{"formula": "Dy3CdC", "sg": "Pm-3m", "xc": "r²SCAN+rVV10", "cell volume (5 atoms) [Å³]": 117.5, "volume per atom [Å³]": 23.50}
{"formula": "IrFe", "sg": "R-3m", "xc": "SevenNet-0 (machine-learned potential)", "cell volume (hexagonal axes, Z = 3) [Å³]": 76.12, "volume per atom [Å³]": 12.69}
{"formula": "Ba2CuO2Br", "sg": "R-3m", "xc": "PET-OMAD-S (machine-learned potential)", "volume of the unit cell (hexagonal axes) [Å³]": 459.2, "number of atoms in the cell": 18}
{"formula": "Ba3SrCu2O4Se2", "sg": "I4mm", "xc": "r²SCAN+rVV10", "unit-cell volume [Å³]": 461.5, "number of formula units Z": 2}
{"formula": "Ni5InGe", "sg": "P4/mmm", "xc": "r2SCAN meta-GGA", "volume of the unit cell (7 atoms) [Å³]": 89.74}
{"formula": "AlCrCl6", "sg": "C2", "xc": "r²SCAN+U", "unit cell volume [Å³]": 376.8, "number of atoms in the cell": 16}
{"formula": "PbBi2Po2S2", "sg": "R-3m", "xc": "r²SCAN+rVV10", "cell volume V (hexagonal axes, 21 atoms) [Å³]": 651.0}
{"formula": "Rb2NiAuF6", "sg": "P4/mmm", "xc": "r²SCAN+U", "cell volume [Å³]": 158.6, "number of formula units Z": 1}
{"formula": "W3BC", "sg": "Cmcm", "xc": "r2SCAN meta-GGA", "unit-cell volume (20 atoms) [Å³]": 232.8}
{"formula": "ZrNb4VN6", "sg": "P3m1", "xc": "DFT (PBEsol)", "unit cell volume [Å³]": 124.3, "number of atoms in the cell": 12}
{"formula": "CoPt3Al6", "sg": "P3m1", "xc": "EAM (force field)", "unit cell volume [Å³]": 159.5, "number of atoms in the cell": 10}
{"formula": "K3NaCrCl6", "sg": "R-3m", "xc": "r2SCAN meta-GGA", "cell volume (hexagonal axes) [Å³]": 949.2, "number of atoms in the cell": 33, "volume per atom [Å³]": 28.76}
{"formula": "ZrC", "sg": "P63/mmc", "xc": "DFT (PBE)", "unit cell volume [Å³]": 51.86, "number of formula units Z": 2, "volume per atom [Å³]": 12.97}
{"formula": "Cs2K2H3Br", "sg": "Pmmm", "xc": "r2SCAN meta-GGA", "unit cell volume [Å³]": 269.4, "number of formula units Z": 1}
{"formula": "La6PSb5", "sg": "C2/m", "xc": "DFT (PBEsol)", "cell volume V (24 atoms) [Å³]": 776.2, "volume per atom [Å³]": 32.34}
{"formula": "YInMn2O7", "sg": "Imma", "xc": "PET-OMat-S (machine-learned potential)", "unit cell volume (44 atoms) [Å³]": 492.7, "volume per atom [Å³]": 11.20}
{"formula": "Ni5Al4Ge", "sg": "P4/mmm", "xc": "r2SCAN meta-GGA", "cell volume (Z = 1) [Å³]": 118.6}
{"formula": "Ga2Al2AsSb3", "sg": "Pm", "xc": "DFT (PBEsol)", "cell volume [Å³]": 219.4, "number of atoms in the cell": 8, "volume per atom [Å³]": 27.43}
{"formula": "RTA (RbTiO(AsO4))", "xc": "B3LYP", "volume of the unit cell (64 atoms) [Å³]": 986.2, "volume per atom [Å³]": 15.41}
{"formula": "Li2SrPbN2", "sg": "Fmmm", "xc": "PET-OMat-S (machine-learned potential)", "unit cell volume [Å³]": 852.3, "number of atoms in the cell": 48}
{"formula": "Sm3GaS6", "sg": "Pnnm", "xc": "r2SCAN meta-GGA", "unit cell volume (40 atoms) [Å³]": 856.4, "volume per atom [Å³]": 21.41}
{"formula": "BaMnO3", "sg": "P63mc", "xc": "optB88-vdW", "volume of the conventional unit cell (10 atoms) [Å³]": 135.2}
{"formula": "LaScSi", "sg": "I4/mmm", "xc": "SevenNet-0 (machine-learned potential)", "cell volume V (Z = 4) [Å³]": 305.5}
{"formula": "Zr2NbCo4Ge4", "sg": "Imm2", "xc": "HSE06 hybrid DFT", "unit-cell volume [Å³]": 313.1, "number of atoms in the cell": 22, "volume per atom [Å³]": 14.23}